Within r2SCAN+rVV10, C2/m Al2O3(100) on Fm-3m Au(100) (remark: this method missed its lab check) is found to have a bulk static εzz of the film material (z along the film normal) of 8.03 and a bulk ε∞ of the film material along the surface normal of 3.01.

P31c Si3N4(10-10) on Im-3m Fe(110) was studied in r2SCAN+rVV10 (remark: this method missed its lab check), where its bulk static εzz of the film material (z along the film normal) equals 7.84 and its bulk ε∞ of the film material along the surface normal equals 4.07.

Within r2SCAN+rVV10, cubic HfO₂(111) deposited on 1L-WS₂ (remark: this method missed its lab check) is found to have a bulk static εzz of the film material (z along the film normal) of 31.9 and a bulk ε∞ of the film material along the surface normal of 4.93.